Crystal; Space group; Case; Method; Defect's Huang-Rhys factor
rhombohedral O12Pb4PtZr3; R3c, rhombohedral; Tl on the Pb site; r2SCAN meta-GGA; 32.3
Pb4PtTi3O12; I4mm; Tl on Pb's site; r2SCAN meta-GGA; 21.5
monoclinic Ag2Ba2O3; C2/m, monoclinic; N on the O site; r2SCAN meta-GGA; 10.1